{"formula": "YGeS", "sg": "I4/mmm", "xc": "r²SCAN", "bulk modulus [GPa]": 86}
{"formula": "Ca4PbTe5", "sg": "I4/mmm", "case": "at 1 GPa", "xc": "r²SCAN", "minimum optical phonon frequency ω_min at the Γ point (imaginary modes negative) [cm^-1]": 29.22, "mean electronic dielectric constant ε∞": 8.505, "n_avg (long-wavelength limit, mean over directions)": 2.916}
{"formula": "monoclinic Ca₃Au₂Ge₄", "sg": "C2/m", "xc": "r²SCAN", "average interband ε₂ between 800 and 2500 nm": 23}
{"formula": "chalcopyrite silver gallium selenide", "xc": "r²SCAN", "electron density-of-states effective mass [m0]": 0.10, "Nc at 300 K [per cm³]": 8.4e+17, "energy separation between the two lowest conduction bands [eV]": 1.88, "hole eff. mass [m0]": 0.58, "density of states effective mass of holes [m0]": 0.69, "hole effective density of states (Nv) at 300 K [per cm³]": 1.4e+19}
{"formula": "orthorhombic YMg₄Al₂", "sg": "Cmmm", "xc": "r²SCAN", "shear modulus μ [GPa]": 29.7, "Young's modulus [GPa]": 74.7, "lateral contraction ratio ν": 0.26, "volumetric mass density [g/cm3]": 2.53, "bulk modulus B [GPa]": 51.4, "universal anisotropy index A^U": 0.98}
{"formula": "tetragonal RbNaPo", "sg": "P4/nmm", "xc": "Hartree-Fock", "computed smallest direct gap [eV]": 7.046}
{"formula": "rhombohedral Na₈OI₃Br₃", "sg": "R-3m", "xc": "r2SCAN+rVV10", "nearest-neighbour Na–O distance [Å]": 2.31, "nearest-neighbour Na–Br distance [Å]": 2.92, "nearest-neighbour Na–I distance [Å]": 3.11}
{"formula": "trigonal InAl₅As₃Sb₃", "sg": "P3m1", "case": "-1.5% biaxial strain in the (11-20) plane", "xc": "HSE06", "minimum optical phonon frequency ω_min at the Γ point (imaginary modes negative) [cm^-1]": 34.40}